Computed values

We ran r²SCAN+rVV10 on a randomly substituted solid solution of (BixAs1−x)2Te3 (x = 0.9) (space group R-3m) and found that its mean nearest neighbour distances (Bi–Te) is 3.15 Å and its mean nearest neighbour distances (As–Te) is 3.00 Å. When a randomly substituted solid solution of Ti2.25Ta0.75AlC2 (space group P63/mmc) is calculated with r2SCAN meta-GGA, the mean nearest neighbour distances (Ti–C) is 2.14 Å and the mean nearest neighbour distances (Ta–C) is 2.17 Å. When a random alloy of Cu2ZnGeTe3.917S0.083 (space group I-4) is calculated with r²SCAN+rVV10, the mean nearest neighbour distances (Cu–Te) is 2.55 Å, the mean nearest neighbour distances (Cu–S) is 2.29 Å, the mean nearest neighbour distances (Zn–Te) is 2.62 Å, the mean nearest neighbour distances (Zn–S) is 2.37 Å, the mean nearest neighbour distances (Ge–Te) is 2.63 Å and the mean nearest neighbour distances (Ge–S) is 2.35 Å. When a randomly substituted solid solution of PtxTi1−xSe2 (x = 0.952) (space group P-3m1) is calculated with r²SCAN+rVV10, the mean nearest neighbour distances (Pt–Se) is 2.51 Å and the mean nearest neighbour distances (Ti–Se) is 2.58 Å. When a random alloy of Cu2CdGeTe0.4Se3.6 (space group I-42m) is calculated with r²SCAN+rVV10, the mean nearest neighbour distances (Cu–Te) is 2.53 Å, the mean nearest neighbour distances (Cu–Se) is 2.40 Å, the mean nearest neighbour distances (Cd–Te) is 2.79 Å, the mean nearest neighbour distances (Cd–Se) is 2.65 Å, the mean nearest neighbour distances (Ge–Te) is 2.58 Å and the mean nearest neighbour distances (Ge–Se) is 2.41 Å. When a randomly substituted solid solution of Sr2V0.625Sn0.375O4 (space group I4/mmm) is calculated with r²SCAN+U, the mean nearest neighbour distances (V–O) is 1.94 Å and the mean nearest neighbour distances (Sn–O) is 2.03 Å. We ran r²SCAN+rVV10 on a randomly substituted solid solution of GexSr1−xTe (x = 0.743) (space group Fm-3m) and found that its mean nearest neighbour distances (Ge–Te) is 3.10 Å and its mean nearest neighbour distances (Sr–Te) is 3.26 Å. We ran r2SCAN meta-GGA on a randomly substituted solid solution of HfxZr1−xSiO4 (x = 0.625) (space group I41/amd) and found that its mean nearest neighbour distances (Hf–O) is 2.19 Å and its mean nearest neighbour distances (Zr–O) is 2.20 Å. When a randomly substituted solid solution of AlP1−xAsx (x = 0.508) (space group F-43m) is calculated with r2SCAN meta-GGA, the mean nearest neighbour distances (Al–P) is 2.38 Å and the mean nearest neighbour distances (Al–As) is 2.45 Å. We ran r2SCAN meta-GGA on a randomly substituted solid solution of BiVxAs1−xO4 (x = 0.25) (space group I41/a) and found that its mean nearest neighbour distances (V–O) is 1.72 Å and its mean nearest neighbour distances (As–O) is 1.70 Å. We ran r2SCAN meta-GGA on a randomly substituted solid solution of YxBi1−xVO4 (x = 0.75) (space group I41/amd) and found that its mean nearest neighbour distances (Y–O) is 2.37 Å and its mean nearest neighbour distances (Bi–O) is 2.43 Å. We ran r²SCAN+rVV10 on a randomly substituted solid solution of CdxMn1−xSe (x = 0.5) (space group P63mc) and found that its mean nearest neighbour distances (Cd–Se) is 2.64 Å and its mean nearest neighbour distances (Mn–Se) is 2.53 Å. We ran r²SCAN+rVV10 on a randomly substituted solid solution of AgInxGa1−xTe2 (x = 0.25) (space group I-42d) and found that its mean nearest neighbour distances (In–Te) is 2.79 Å and its mean nearest neighbour distances (Ga–Te) is 2.64 Å. We ran r2SCAN meta-GGA on a randomly substituted solid solution of LaYBiO2 (space group I4/mmm) and found that its mean nearest neighbour distances (La–O) is 2.37 Å and its mean nearest neighbour distances (Y–O) is 2.23 Å. We ran r2SCAN meta-GGA on a randomly substituted solid solution of MgxZn1−xO (x = 0.938) (space group Fm-3m) and found that its mean nearest neighbour distances (Mg–O) is 2.10 Å and its mean nearest neighbour distances (Zn–O) is 2.13 Å. We ran r²SCAN+rVV10 on a randomly substituted solid solution of Cu2CdSnTe3.6S0.4 (space group I-42m) and found that its mean nearest neighbour distances (Cu–Te) is 2.57 Å, its mean nearest neighbour distances (Cu–S) is 2.29 Å, its mean nearest neighbour distances (Cd–Te) is 2.82 Å, its mean nearest neighbour distances (Cd–S) is 2.58 Å, its mean nearest neighbour distances (Sn–Te) is 2.79 Å and its mean nearest neighbour distances (Sn–S) is 2.52 Å. We ran r2SCAN meta-GGA on a random alloy of GaP0.745As0.255 (space group F-43m) and found that its mean nearest neighbour distances (Ga–P) is 2.37 Å and its mean nearest neighbour distances (Ga–As) is 2.43 Å. When a randomly substituted solid solution of Gd2Mo0.5Ti1.5O7 (space group I41/a) is calculated with r²SCAN+U, the mean nearest neighbour distances (Mo–O) is 2.03 Å and the mean nearest neighbour distances (Ti–O) is 1.97 Å. We ran r2SCAN meta-GGA on a randomly substituted solid solution of Sr(Rh1−xIrx)2 (x = 0.25) (space group Fd-3m) and found that its mean nearest neighbour distances (Rh–Rh) is 2.73 Å, its mean nearest neighbour distances (Rh–Ir) is 2.71 Å and its mean nearest neighbour distances (Ir–Ir) is 2.69 Å. When a randomly substituted solid solution of (AlxDy1−x)2O3 (x = 0.979) (space group R-3c) is calculated with r2SCAN meta-GGA, the mean nearest neighbour distances (Al–O) is 1.92 Å and the mean nearest neighbour distances (Dy–O) is 2.19 Å. We ran r2SCAN meta-GGA on a randomly substituted solid solution of NiAl1−xZnx (x = 0.767) (space group Pm-3m) and found that its mean nearest neighbour distances (Ni–Al) is 2.46 Å and its mean nearest neighbour distances (Ni–Zn) is 2.47 Å. When a randomly substituted solid solution of AgGa(S1−xSex)2 (x = 0.896) (space group I-42d) is calculated with r2SCAN meta-GGA, the mean nearest neighbour distances (Ag–S) is 2.55 Å, the mean nearest neighbour distances (Ag–Se) is 2.65 Å, the mean nearest neighbour distances (Ga–S) is 2.31 Å and the mean nearest neighbour distances (Ga–Se) is 2.42 Å. We ran r2SCAN meta-GGA on a randomly substituted solid solution of YxLa1−xB4 (x = 0.75) (space group P4/mbm) and found that its mean nearest neighbour distances (Y–B) is 2.84 Å and its mean nearest neighbour distances (La–B) is 2.86 Å.